Simulation summary

r²SCAN run on Fe3GaN4 (I-42m) finished: net magnetic moment = 0.00 μB/formula unit